First-principles data

formula; space group; method; result
Ni₁₅Al₄Ge; P4/mmm; r2SCAN meta-GGA; volume of the conventional unit cell (Z = 1) 219.6 Å³
NaPSSe₂; Immm; DFT (PBEsol); "volume of the conventional unit cell (Z = 4) 516.7 Å³; volume per atom 25.84 Å³"
Pt₈In₂As; P4/mmm; r2SCAN meta-GGA; volume of the unit cell (Z = 1) 179.6 Å³
SrZnSn; P63/mmc; DFT (PBE); "unit cell volume 172.1 Å³; number of formula units Z 2"
RuCuAl₄; I422; DFT (PBEsol); cell volume V (12 atoms) 180.7 Å³
KCr₃S₅; C2/m; r2SCAN meta-GGA; "cell volume V 701.6 Å³; number of formula units Z 4; volume per atom 19.49 Å³"
RhNiSb; P4/nmm; HSE06 hybrid DFT; "conventional cell volume (Z = 2) 89.98 Å³; volume per atom 15.00 Å³"
HfTi₃Bi₂P₂; P3m1; SCAN+rVV10; "unit cell volume 151.7 Å³; number of atoms in the cell 8"